compound  space group  functional  formation enthalpy [eV/atom]
BaGeTeO6  P312  r2SCAN  -1.96